We ran r2SCAN + SOC on negative charge carriers (e⁻) in BaLa$_{2}$PdO$_{5}$ [No. 127] (remark: The electrons are so heavy that they may hop rather than move in bands, which the calculation assumes) and found that its thermoelectric power at 600 K and a carrier density of 1e+18 cm⁻³ is -838 uV/K, its thermoelectric power at 600 K and a carrier density of 1e+19 cm⁻³ is -639 uV/K, its thermoelectric power at 600 K and a carrier density of 1e+20 cm⁻³ is -440 uV/K and its thermoelectric power at 600 K and a carrier density of 1e+21 cm⁻³ is -238 uV/K.

When Ca vacancy in CaZn(CO3)2 [R-3] (in the growth that favours it most) is calculated with r2SCAN with HSE06 band edges, the defect formation energy at mid-gap is 0.47 eV.

When Sc$_{\mathrm{Mg}}$ in magnesite (magnesium carbonate) [No. 167] (in the growth limit that most favours this defect) is calculated with r2SCAN with HSE06 band edges, the defect formation energy at the valence band maximum (q = +1) is -3.06 eV, the defect formation energy at the valence band maximum (q = 0) is 2.58 eV, the defect formation energy at the valence band maximum (q = -1) is 8.35 eV, the defect formation energy at the valence band maximum (q = -2) is 15.25 eV and the defect formation energy at the valence band maximum (q = -3) is 22.33 eV.

We ran r2SCAN meta-GGA on Fe4Co5 [I4/mmm] and found that its shear modulus μ is 111 GPa, its tensile modulus is 281 GPa, its Poisson coefficient is 0.26, its mass density is 8.41 g/cm³, its bulk modulus (K) is 196 GPa and its universal anisotropy index (5G_V/G$_{R}$ + K$_{V}$/K$_{R}$ − 6) is 0.54.